First-principles data

* rhodium(III) sulfide [P21/m], temperature: 300: Boltzmann equation in PET-MAD, on a structure that the potential relaxed and DFT didn't off-diagonal fraction κ_OD/κ_L at 300 K (phonon Boltzmann transport, MLFF) 2 %, Γ_4ph/Γ_total of heat-carrying modes (300 K, BTE, ML potential) 5 %, phonon mean-free-path at a normalised accumulated thermal conductivity of 0.5 at 300 K (Peierls–Boltzmann equation, ML interatomic potential) 21.2 nm
* wurtzite gallium arsenide, +1.5% biaxial strain in the (0001) plane, other dimensions held: HSE calculated energy gap 1.08 eV [lab value: unstrained GaAs (phase not stated): band gap = 1.43 eV (near room temperature)]